Simulation summary

SevenNet-l3i5 (machine-learned potential) gives SnNaK$_2$OF$_5$ (space group I4mm) a cell volume V of 328.4 Å³ and a number of formula units Z of 2.